formula & symmetry & functional & C$_V$,m at 50 K [J/(mol K)] & C$_V$,m at 100 K [J/(mol K)] & C$_V$,m at 200 K [J/(mol K)] & C$_V$,m at 298 K [J/(mol K)] & C$_V$,m at 600 K [J/(mol K)] & C$_V$,m at 1000 K [J/(mol K)] & expt. \\
\hline
LiLa$_4$CoO$_8$ & Cmmm & r²SCAN+U & 59 & 143 & 242 & 288 & 330 & 342 & - \\
CaO2 & Immm & DFT-r2SCAN & 6.3 & 25.8 & 50.4 & 60.0 & 69.9 & 72.9 & - \\
Sr$_2$OTe & P4/nmm & r²SCAN+rVV10 & 37.6 & 65.2 & 86.0 & 92.8 & 98.0 & 99.2 & - \\
hexagonal Y(OH)3 & P63/m & DFT-r2SCAN & 11.2 & 38.5 & 83.3 & 108.5 & 136.5 & 147.7 & - \\
calcium magnesium metasilicate diopside (CaMgSi2O6) & - & DFT-r2SCAN & 13 & 53 & 123 & 165 & 218 & 237 & heat capacity 165.9 J/(mol K) (295.98 K) \\
SrLaMnTaO6 & Pc & r²SCAN+U & 41 & 99 & 170 & 204 & 236 & 244 & - \\
δ-aluminum hydroxide (Al(OH)3) & - & DFT-r2SCAN & 2.8 & 18.2 & 55.3 & 82.6 & 122.5 & 142.8 & Al(OH)3 (gibbsite, P21/c): heat capacity 91.7 J/(mol K) (298.15 K) \\
Rb$_2$NaAlAs$_2$ & Ibam & r²SCAN+rVV10 & 61.2 & 105.6 & 134.4 & 142.2 & 147.6 & 148.8 & - \\